Computed values

Rb2GdIrO6 in Fm-3m was studied in DFT (r2SCAN), where its total magnetic moment per formula unit equals 0.00 Bohr magnetons.
Within hybrid DFT (HSE06), orthorhombic LuSBr in Pmmn is found to have a total magnetic moment per formula unit of 0.00 Bohr magnetons.
tetragonal intermetallic FeNi₃ in P4/mmm was studied in r2SCAN-L (remark: not the ground state), where its total magnetic moment per formula unit equals 0.58 Bohr magnetons.
trigonal intermetallic CoNi₃Cu₂ in P-3m1 was studied in DFT (r2SCAN), where its total magnetic moment per formula unit equals 3.83 Bohr magnetons.
tetragonal Ni₃Rh₄Si (nickel rhodium silicide) in I4/mmm was studied in DFT (r2SCAN), where its total magnetic moment per formula unit equals 2.22 Bohr magnetons.
Within DFT (r2SCAN), tetragonal KIr₂SbAs in P4/nmm is found to have a total magnetic moment per formula unit of 0.00 Bohr magnetons.
Within DFT-PBEsol, cubic intermetallic MoCo₂ in Fd-3m (remark: another spin order may be lower) is found to have a total magnetic moment per formula unit of 1.29 Bohr magnetons.
triclinic Au₇SnRuSb₇F₄₈ in P1 was studied in r2SCAN+rVV10 (remark: the magnetic order is undecided), where its total magnetic moment per formula unit equals 4.00 Bohr magnetons.
Within DFT-PBEsol, orthorhombic intermetallic Au₂Cd in Immm is found to have a total magnetic moment per formula unit of 0.00 Bohr magnetons.
cubic Cr₂AuSe₄ (chromium gold selenide) in Fd-3m was studied in HSE03, where its total magnetic moment per formula unit equals 5.71 Bohr magnetons.
Within DFT (r2SCAN), GaAlN2 in Pna21 is found to have a total magnetic moment per formula unit of 0.00 Bohr magnetons.
wurtzite MnTe in P6₃mc was studied in r2SCAN+rVV10 (remark: not the ground state), where its total magnetic moment per formula unit equals 5.0 Bohr magnetons.
Within BLYP, CrMnTe2 in R3m (remark: another spin order may be lower) is found to have a total magnetic moment per formula unit of 9.00 Bohr magnetons.
Pb2OF2 in P42/nmc was studied in DFT (r2SCAN), where its total magnetic moment per formula unit equals 0.00 Bohr magnetons.
Within r2SCAN+U, inverse spinel Mn₂FeO₄ in Imma is found to have a total magnetic moment per formula unit of 0.00 Bohr magnetons.
Cs3TaS4 in Pnma was studied in r2SCAN+rVV10, where its total magnetic moment per formula unit equals 0.00 Bohr magnetons.
Within HSEsol, tetragonal RbAgBr₃ (rubidium silver bromide) in I4/mmm is found to have a total magnetic moment per formula unit of 0.00 Bohr magnetons.
VZrS2Se2 in P-3m1 was studied in rev-vdW-DF2 (remark: another spin order may be lower), where its total magnetic moment per formula unit equals 0.98 Bohr magnetons.
Within r2SCAN+rVV10, NaTiCl4 in Cmcm is found to have a total magnetic moment per formula unit of 0.00 Bohr magnetons.
Within DFT (r2SCAN), Sr3Ca3RhPd2 in P-6 is found to have a total magnetic moment per formula unit of 0.00 Bohr magnetons.
Within DFT (r2SCAN), cubic intermetallic GdMg₂Ag in Fm-3m is found to have a total magnetic moment per formula unit of 0.00 Bohr magnetons.
tetragonal Li₂EuGeS₄ in I-42m was studied in DFT (r2SCAN), where its total magnetic moment per formula unit equals 7.00 Bohr magnetons.
Within r2SCAN+rVV10, YFeBr in P-3m1 (remark: the magnetic order is undecided) is found to have a total magnetic moment per formula unit of 1.16 Bohr magnetons.
Within DFT (r2SCAN), orthorhombic SiBr₄ in Pbcn is found to have a total magnetic moment per formula unit of 0.00 Bohr magnetons.